We ran r2SCAN+rVV10 on the (0001) surface of SbB3N3 (space group P-3) and found that its surface energy σ is 0.19 J m-2.
When Ni5Sb2 (space group C2/m) is calculated with DFT (r2SCAN), the rigidity modulus is 57.2 GPa, the Young's modulus (Y) is 154 GPa, the Poisson's ratio (μ) is 0.35, the ρ_calc is 9.58 g cm⁻³, the bulk modulus B is 165 GPa and the universal anisotropy factor AU is 0.40.